Calculated properties

c-boron arsenide by AM05 -> unit-cell volume (8 atoms) 108.9 Å³
ZrPo (P6$_3$/mmc) by N12 -> volume of the unit cell 101.4 Å³, number of formula units Z 2, volume per atom 25.35 Å³
Ga$_2$GeTe$_4$ (I$\bar{4}$2m) by r2SCAN+rVV10 -> unit cell volume (14 atoms) 456.1 Å³, volume per atom 32.58 Å³
Eu$_2$Zn$_2$GeSn (P$\bar{6}$m2) by PET-OMat-S (machine-learned potential) -> unit cell volume 149.1 Å³, number of atoms in the cell 6
Ga$_2$Al$_2$PSb$_3$ (Pmm2) by PET-MAD-S 1.6 (machine-learned potential) -> unit cell volume 214.0 Å³, number of formula units Z 1, volume per atom 26.75 Å³
Ti$_2$CN (R$\bar{3}$m) by CHGNet 0.3.0 (machine-learned potential) -> conventional cell volume (hexagonal axes) 237.4 Å³, number of formula units Z 6
Co$_3$NiCu$_2$ (Pm) by HSE06 -> unit-cell volume (6 atoms) 72.40 Å³
BaSrLa2Se4 (P2/m) by r2SCAN+rVV10 -> volume of the unit cell 242.1 Å³, number of atoms in the cell 8
nadorite (PbSbO$_2$Cl) by HSE06 -> cell volume 381.0 Å³, number of atoms in the cell 20
ScFeGe (P$\bar{6}$2m) by PBEsol -> volume of the unit cell (Z = 3) 137.3 Å³
Na$_6$ZnCd$_2$ (C2/m) by PBEsol -> unit cell volume 507.7 Å³, number of atoms in the cell 18, volume per atom 28.21 Å³
CsLiSe (P4$_2$/mmc) by mBEEF -> volume of the conventional unit cell (6 atoms) 235.1 Å³